First-principles data

* orthorhombic Li₂Mo₃O₂₀Ti₅ (Pnc2, orthorhombic), (001) face: r2SCAN meta-GGA surface energy γ 0.7 J/m2
* AuSb2H4F16 (P-1): r2SCAN+rVV10 H 1s PDOS per atom integrated over occupied states 0.3, VBM-referenced center of mass of the occupied H 1s partial DOS -7.75 eV, F 2p PDOS per atom integrated over occupied states 5.6, VBM-referenced center of mass of the occupied F 2p partial DOS -3.45 eV
* theophrastite (H₂NiO₂): r2SCAN+U+rVV10 modulus of rigidity 46.3 GPa, modulus of elasticity 115 GPa, Poisson's coefficient ν 0.24, D_calc 4.07 g/cm3, B 64.2 GPa, universal anisotropy index (5G_V/GR + KV/KR − 6) 0.74 [experiment: density = 3.95 g/cm³ (theophrastite, calculated from X-ray cell), bulk modulus = 88 GPa]
* monoclinic F₈Sn₂Zr (C2/m, monoclinic): r2SCAN+rVV10 Zr 4d PDOS per atom integrated over occupied states 1.4, VBM-referenced center of mass of the occupied Zr 4d partial DOS -5.04 eV, Sn 5s PDOS per atom integrated over occupied states 1.8, VBM-referenced center of mass of the occupied Sn 5s partial DOS -2.83 eV, Sn 5p PDOS per atom integrated over occupied states 0.7, VBM-referenced center of mass of the occupied Sn 5p partial DOS -4.09 eV
* monoclinic La₆P₂S₃Te (C2/m, monoclinic): r2SCAN+rVV10 N(EF) including spin-orbit coupling 0.40 per eV per atom
* tetragonal NbSc₂Zn (P4/mmm, tetragonal): r2SCAN meta-GGA volume per atom 20 Å^3/atom
* triclinic GaC₃H₇S₂ (P1̄, triclinic): r2SCAN+rVV10 Ga 4s PDOS per atom integrated over occupied states 1.0, VBM-referenced center of mass of the occupied Ga 4s partial DOS -6.57 eV, Ga 4p PDOS per atom integrated over occupied states 1.6, C 2p PDOS per atom integrated over occupied states 3.4, VBM-referenced center of mass of the occupied C 2p partial DOS -4.89 eV, H 1s PDOS per atom integrated over occupied states 0.7
* cubic F₆MgMnTl₂ (Fm3̄m, cubic): r2SCAN+U conduction-band effective mass 0.49 m_0
* tetragonal AgGaO₄Zn₂ (I4̄2m, tetragonal), pressurized to 4 GPa: HSEsol computed electronic band gap 1.5 eV
* orthorhombic F₄NiPd (Pmn2₁, orthorhombic): r2SCAN+U formation energy -1.9 eV atom⁻¹
* monoclinic BiNbO₆Pb₂ (C2/m, monoclinic), lattice parameters set to Ba₂BiNbO₆ values: HSE06 hybrid DFT computed electronic band gap 2.8 eV
* orthorhombic Cu₂GeMg (Cmcm, orthorhombic): r2SCAN meta-GGA magnesium electric field gradient (Vzz) 0.61 ×10²¹ V/m², asymmetry parameter of the electric field gradient at Mg 0.37, Mg quadrupolar coupling magnitude 2.93 MHz, frequency of the uppermost Mg NQR line 0.857 MHz, copper electric field gradient (Vzz) -2.21 ×10²¹ V/m², asymmetry parameter of the electric field gradient at Cu 0.08
* orthorhombic C₁₂H₁₂GdNaO₁₂ (C222₁, orthorhombic): r2SCAN+rVV10 and HSE06 frequency of the strongest IR mode 2912 cm⁻¹, highest infrared intensity among the vibrational modes 7411 km/mol, infrared intensity sum 24660 km/mol, highest LO frequency of the IR-active modes 3723 cm⁻¹
* tetragonal CdCl₅Cs₃ (I4/mcm, tetragonal), (100) face, CsCl₂ termination above CsCdCl, from the bulk band edges: HSE06 hybrid DFT surface EA 1.6 eV
* trigonal SiO₂(101̄0) deposited on monoclinic YTaO₄(001): r2SCAN+rVV10 shortest interfacial contact distance 1.62 angstrom
* CPbZr₂ MAX phase: r2SCAN meta-GGA unit-cell parameter a 3.408 angstrom, lattice constant c 14.85 angstrom, D_calc 8.929 g/cm3, average nearest-neighbor distance ⟨dNN⟩ 2.530 angstrom [experiment: a = 3.38, c = 14.66 Å (MAX phase), density = 9.2 g/cm³ (M2AX (211 MAX phase), theoretical density from lattice parameters)]
* La3Co2Ga4 (C2/m): r2SCAN meta-GGA 44 component of the elastic stiffness tensor in Voigt notation 37.8 GPa, 55 component of the elastic stiffness tensor in Voigt notation 22.9 GPa, 66 component of the elastic stiffness tensor in Voigt notation 37.5 GPa, 15 component of the elastic stiffness tensor in Voigt notation 15.3 GPa, 25 component of the elastic stiffness tensor in Voigt notation 1.7 GPa, 35 component of the elastic stiffness tensor in Voigt notation 5.8 GPa
* hexagonal N₂SY₄Zn (P6̄m2, hexagonal): r2SCAN meta-GGA average Bader volume of Y 15.0 Å^3, average Bader volume of Zn 30.9 Å^3, average Bader volume of N 17.0 Å^3, average Bader volume of S 25.3 Å^3
* Ta2RuPtSn2 (I-42d), Ru vacancy, in the growth that favours it most: r2SCAN with HSE06 band edges (remark: further charges may be stable) midgap formation energy 2.82 eV
* tetragonal Cl₄CsH₂Rb (I422, tetragonal): HSE06+BSE exciton binding energy (lowest direct state) 0.999 eV, first bright exciton energy EX 5.692 eV, index of refraction n at a wavelength of 589 nm accounting for electron-hole attraction 1.753
* Ru(101̄1)/ML WSi₂N₄ junction: r2SCAN+rVV10 with HSE06 band edges (remark: this method failed a lab check: a barrier's change between two contacts, against spectra) electron injection barrier 0.618 eV, hole injection barrier 2.08 eV
* rhombohedral C₂HfTa (R3̄m, rhombohedral), isolated Cu impurity: r2SCAN meta-GGA E_sol(Cu) 2.70 eV, enthalpy of solution of Cu at saturation 2.70 eV, ΔV per Cu atom 8.6 Å^3, heat of solution at saturation minus that from the element 0.00 eV
* rutile-type MgF₂(110)–Ag(111) interface: r2SCAN+rVV10 with HSE06 band edges electron injection barrier 2.84 eV
* tetragonal BiPd₈ (I4/mmm, tetragonal): r2SCAN meta-GGA shortest Pd–Pd distance 2.74 angstrom, nearest-neighbour Pd–Bi distance 2.83 angstrom
* Sr2ZnMoO6 (I4/m), Tb on Sr's site: HSE06 hybrid DFT (remark: further charges may be stable; 4f levels left out) (+/0) level relative to the valence band maximum 3.06 eV, (+/0) level's depth below the conduction band minimum 0.58 eV
* TiTa3C4 (Pm-3m): r2SCAN meta-GGA αV/3 at 1000 K 7.3 ppm/K, αV/3 at 1300 K 7.4 ppm/K
* MgAl2SiN4 (I-42m), Al on Si's site: r2SCAN with HSE06 band edges (remark: further charges may be stable) emission FWHM at room temperature for electron capture in charge state 0 0.58 eV
* tetragonal ZrH₂(112) deposited on cubic TlBr(110): r2SCAN+rVV10 shortest interfacial contact distance 2.66 angstrom
* monoclinic Ge₃PbSi₃Sn (Pm, monoclinic): SOGGA density of states within about 0.4 eV of the Fermi energy 0.118 states/eV per atom
* monoclinic C₃OS₂Y₆ (C2/m, monoclinic): r2SCAN meta-GGA volume per atom 18 Å^3/atom
* C10H16N2O4 (P21): r2SCAN+rVV10 formation energy -0.2 eV atom⁻¹
* trigonal Ac₂Cl₂Ge (P3̄m1, trigonal), at a temperature of 300 K: r2SCAN+rVV10 lattice contribution to the thermal conductivity along a within one grain of size 100 nm 1.9 W/m-K, κL along b in a single 100 nm grain 1.9 W/m-K, grain-interior phonon thermal conductivity parallel to c at 100 nm grain size 1.2 W/m-K